Calculated properties

Crystal & Space group & Theory & Remark & Result \\
\hline
monoclinic Li2SiS3 & Cc, #9 & GGA-PBEsol & - & unit cell volume 459.1 Å³; number of atoms in the cell 24 \\
monoclinic HfNb3Si3Ge & Pm, #6 & LAK & - & unit cell volume 131.4 Å³; number of formula units Z 1 \\
monoclinic Y6GaTe3Se2 & C2/m, #12 & r2SCAN+rVV10 & - & unit cell volume (24 atoms) 642.2 Å³ \\
cubic Cu3TaTe2Se2 & F-43m, #216 & r2SCAN+rVV10 & - & unit cell volume 1542 Å³; number of formula units Z 8 \\
orthorhombic TaTiCu3Ga & Amm2, #38 & GGA-PBEsol & doubtful: it relaxed to a cell whose proportions differ from the given one's by over 8% & unit cell volume 166.4 Å³; number of formula units Z 2 \\
tetragonal Ti4TaRu3Al2 & P4mm, #99 & PET-MAD-S 1.6 (machine-learned potential) & doubtful: it relaxed to a cell whose proportions differ from the given one's by over 8% & unit cell volume 151.7 Å³; number of atoms in the cell 10 \\
monoclinic HfTiSe2Te2 & P2/m, #10 & HSE06+D3(BJ) & - & unit cell volume 146.4 Å³; number of formula units Z 1 \\
tetragonal Ca3AuIn2 & P4/mmm, #123 & HSE06 & - & unit cell volume 163.2 Å³; number of atoms in the cell 6 \\
orthorhombic Ga2BiSbSe8 & Cmmm, #65 & HSE06 & - & unit cell volume 635.4 Å³; number of atoms in the cell 24 \\
Ru3CdSiGe & I4/mmm & BEEF-vdW & - & unit cell volume (Z = 4) 352.3 Å³ \\
tetragonal NaIrB & P4/nmm, #129 & r²SCAN & - & unit cell volume 125.4 Å³; number of formula units Z 2 \\
orthorhombic PtZn3 & Pmm2, #25 & LDA & - & unit cell volume (4 atoms) 54.20 Å³; volume per atom 13.55 Å³ \\